Computed values

Crystal & Space group & Theory & Result \\
\hline
Rh2MnZr3 & No. 123 & r²SCAN & Drude plasma frequency 4.07 eV; Fermi-surface rms average of v_F 3.98 ×10⁵ m/s; λ × ρ_0 12.6 ×10⁻¹⁶ Ω m²; smallest intraband plasma frequency 1.62 eV; ω_p,max 4.85 eV; ρ_0λ along the best axis 9.07 ×10⁻¹⁶ Ω m² \\
ZrTiRh2Sb2 & Pm & r²SCAN & minimum rhodium–antimony bond distance d_min 2.62 Å; minimum titanium–rhodium bond distance d_min 2.62 Å; minimum zirconium–rhodium bond distance d_min 2.69 Å \\
ordered Hf0.2Zr0.8Ru & No. 123 & r²SCAN & Fermi-level density of states 0.26 per eV per atom \\
K3AuO(110) (Pm-3m) grown on Au2O3(010) (Fdd2) & - & r2SCAN+rVV10 & work of interfacial separation 1.47 J m⁻²; minimum interfacial distance 2.50 Å; interface dipole potential step ΔV -4.69 eV \\